HSE06 run on VZn₂N₃ (Cmc2₁) finished: complexity factor of the electrons in HSE06 = 1, electron mass in HSE06, in the lightest direction = 0.61 mₑ, electron mass in HSE06, in the heaviest direction = 1.00 mₑ, least vertical distance from the electrons' band to the next, near its edge, in HSE06 = 0.56 eV, assured complexity factor of the electrons in HSE06 = 1, assured density-of-states mass of the electrons in HSE06 = 0.81 mₑ